Y₄IrAg₃ (#123) / PBEsol / volume of the unit cell (8 atoms) 176.3 Å³ / volume per atom 22.04 Å³